DFT results

| Compound | Symmetry | Method | Remark | Result |
|---|---|---|---|---|
| Au₂Ta₁₂N₁₁ | P6₃/mmc | r²SCAN | - | unit cell volume (50 atoms) 580.0 Å³ |
| TiMn₂As | Cmcm | r²SCAN | - | unit cell volume 227.5 Å³; number of atoms in the cell 16; volume per atom 14.22 Å³ |
| Sc2InN3 | P-3m1 | r²SCAN | - | unit cell volume (6 atoms) 70.75 Å³ |
| alpha-beryllium hydride | - | HSE06+D3 | - | unit cell volume 258.5 Å³; number of atoms in the cell 36 |
| RhPt | Pm3̄m | r²SCAN | - | unit cell volume (2 atoms) 29.62 Å³ |
| L10 PtFe | P4/mmm | EAM (force field) | - | unit cell volume (Z = 1) 25.69 Å³ |
| Rb2AgCl7 | I4/mmm | TM | - | unit cell volume (Z = 2) 570.5 Å³ |
| CoTi3Cu4 | P4mm | PBEsol | - | unit cell volume 102.4 Å³; number of formula units Z 1 |
| tetragonal KAlF4 | P4/mbm | PBE | - | unit cell volume 165.7 Å³; number of atoms in the cell 12 |
| LuScTe | P4/nmm | MACE-MPA-0 (machine-learned potential) | - | unit cell volume 145.5 Å³; number of formula units Z 2 |
| ordered Sc₀.₅In₀.₅N | R3̄m | PBEsol | - | unit cell volume (hexagonal axes, 24 atoms) 285.1 Å³ |
| LiF₂H | R3̄m | PBE | - | unit cell volume (hexagonal axes) 105.4 Å³; number of formula units Z 3 |
| CsCeCl₃ | Pnma | r2SCAN+U | - | unit cell volume 713.8 Å³; number of atoms in the cell 20; volume per atom 35.69 Å³ |
| ScRh₂Cu | P4/mmm | PET-OMat-S (machine-learned potential) | - | unit cell volume (4 atoms) 58.87 Å³; volume per atom 14.72 Å³ |
| BeZnCuGaSe₄ | I4̄ | HSE06 | - | unit cell volume (Z = 2) 335.5 Å³; volume per atom 20.97 Å³ |
| CsHg(NO₃)Br₂ | P6₃/mmc | r2SCAN+rVV10 | - | unit cell volume (16 atoms) 371.0 Å³ |
| CsCdSb | P6₃mc | TPSS | - | unit cell volume 276.7 Å³; number of atoms in the cell 6 |
| SnGe3C6 | I-4m2 | GFN1-xTB (tight binding) | - | unit cell volume 225.0 Å³; number of formula units Z 2 |
| CuAu-ordered GaAlN₂ | P4̄m2 | HSE06 | - | unit cell volume 43.52 Å³; number of formula units Z 1; volume per atom 10.88 Å³ |
| La₄GaTe₃ | Pm3̄m | r2SCAN+rVV10 | - | unit cell volume (Z = 1) 265.0 Å³; volume per atom 33.12 Å³ |
| Sc₂Mg₈Ag | P4/mmm | r²SCAN | - | unit cell volume 249.5 Å³; number of atoms in the cell 11; volume per atom 22.68 Å³ |
| Nb11Mo | Cmmm | GFN1-xTB (tight binding) | - | unit cell volume (24 atoms) 450.0 Å³ |
| BaClI | C2/m | optB88-vdW | - | unit cell volume 478.9 Å³; number of atoms in the cell 12 |
| Nb₄AgAlC₂ | P6̄m2 | r²SCAN | - | unit cell volume 119.0 Å³; number of atoms in the cell 8 |
| Li₂Pb₂Se₃ | C2/m | PET-OMat-S (machine-learned potential) | - | unit cell volume (Z = 2) 376.0 Å³ |
| GaP (gallium phosphide) | P6̄m2 | r²SCAN | - | unit cell volume (Z = 1) 34.82 Å³ |
| Co₃O₄ (cobalt(II,III) oxide) | Fd3̄m | PBE | not the ground state | unit cell volume 531.5 Å³; number of formula units Z 8 |
| YInCu2Te4 | P2/m | PBEsol | - | unit cell volume (Z = 1) 214.0 Å³ |
| AgHg₂AlSe₃S | Cm | LDA | - | unit cell volume (Z = 2) 397.8 Å³; volume per atom 24.86 Å³ |
| Mg₂ZnBN₃ | I4/mmm | PBEsol | - | unit cell volume (28 atoms) 292.6 Å³ |
| ordered Sn₀.₅Ge₀.₅S | Cm | PBEsol | - | unit cell volume 171.8 Å³; number of atoms in the cell 8 |
| Sr2CdGe2OS6 | P-421m | HSE06+D3 | - | unit cell volume 557.8 Å³; number of atoms in the cell 24; volume per atom 23.24 Å³ |